Task: estimate the r2SCAN result for ScNb₂C₂ in R3̄m.
Answer: ΔEf -0.66 eV/atom